Computed values

Formula & Symmetry & Functional & Result \\
\hline
C₁₄H₁₀P₂ & P2₁/c & rVV10 & unit cell volume 574.9 Å³; number of formula units Z 2 \\
silicon telluride & P3̄1m & r2SCAN+D4 & unit cell volume (10 atoms) 284.7 Å³; volume per atom 28.47 Å³ \\
ZrSiC₂ & P3m1 & rev-vdW-DF2 & unit cell volume (Z = 2) 107.6 Å³ \\
V6PtMg & Pm-3 & MS-PBEl & unit cell volume 112.5 Å³; number of formula units Z 1 \\
Sn₄HgSeTe₄ & R3m & r2SCAN+rVV10 & unit cell volume (hexagonal axes) 893.6 Å³; number of formula units Z 3; volume per atom 29.79 Å³ \\
Ba₂Cu₃AmO₆ & P4/mmm & DFT-r2SCAN & unit cell volume (Z = 1) 179.3 Å³ \\
Bi₂YS₄Cl & C2/m & vdW-DF-cx & unit cell volume (Z = 2) 383.6 Å³; volume per atom 23.98 Å³ \\
ZnIn₆SiN₈ & P4̄2m & r2SCAN+D3(BJ)-ATM & unit cell volume (16 atoms) 224.9 Å³ \\
CsPd2As2 & I4/mmm & DFT-r2SCAN & unit cell volume (Z = 2) 260.6 Å³ \\
Nb₂B & I4/m & DFT-r2SCAN & unit cell volume 164.5 Å³; number of formula units Z 4 \\
Pd₇Sb & Fm3̄m & DFT-r2SCAN & unit cell volume (32 atoms) 496.6 Å³ \\
PtRu₂CoSi₄ & Pm & SevenNet-0 (machine-learned potential) & unit cell volume (8 atoms) 108.0 Å³ \\